DFT results

Boltzmann equation in r2SCAN+U run on tetragonal NiTaO4 in I41md (remark: without scattering by spins) finished: lattice thermal conductivity anisotropy κ_max/κ_min at 300 K (r2SCAN+U, BTE) = 1.30, lattice thermal conductivity along the least conductive direction at 300 K (BTE, r2SCAN+U) = 7.71 W/(m K), average lattice thermal conductivity at 300 K from the Boltzmann transport equation with r2SCAN+U = 8.48 W/(m K)
Boltzmann equation in r2SCAN+U run on NiGeO2 in P1 (remark: without scattering by spins) finished: lattice thermal conductivity anisotropy κ_max/κ_min at 300 K (r2SCAN+U, BTE) = 3.11, lattice thermal conductivity along the least conductive direction at 300 K (BTE, r2SCAN+U) = 1.21 W/(m K), average lattice thermal conductivity at 300 K from the Boltzmann transport equation with r2SCAN+U = 2.74 W/(m K), average lattice thermal conductivity at 300 K for a grain size of 50 nm (r2SCAN+U) = 1.9 W/(m K)